First-principles data

crystal  symmetry  case  theory  γ<sub>el</sub> [mJ/(mol K²)]
Ni<sub>3</sub>Se  Cmcm, No. 63  -  PBEsol+DMFT  19.000
V2RhC  P63/mmc  (11-20) surface, 4.2 Å film  PBEsol+DMFT  11.524
Pd<sub>3</sub>V  P6<sub>3</sub>/mmc, No. 194  (0001) in-plane biaxial strain of +0.75%  PBEsol+DMFT  29.856
Nd2CuO4 (neodymium copper oxide)  I4/mmm  -  PBEsol+DMFT  2.982